With HSE06, we obtain for an indium-on-hafnium substitution in amorphous hafnium-oxygen (33.3 at.% Hf and 66.7 at.% O) (mean over sites) (remark: this method missed its lab check; a learned potential made the glass) a vertical level above valence band (charge 0 to -1) of 2.62 eV, a vertical level below conduction band (charge 0 to -1) of 2.99 eV, a vertical level above valence band (charge -2 to -1) of 3.06 eV, a vertical level below conduction band (charge -2 to -1) of 2.56 eV, a vertical level above valence band (charge -2 to -3) of 5.31 eV and a vertical level below conduction band (charge -2 to -3) of 0.31 eV.

With HSE06, we obtain for a carbon interstitial in amorphous lanthanum-aluminum-oxygen (20 at.% La, 20 at.% Al and 60 at.% O) (mean over sites) (remark: this method missed its lab check; a learned potential made the glass) a vertical level above valence band (charge -3 to -4) of 4.88 eV, a vertical level below conduction band (charge -3 to -4) of 0.39 eV, a vertical level above valence band (charge -4 to -3) of 2.74 eV and a vertical level below conduction band (charge -4 to -3) of 2.53 eV.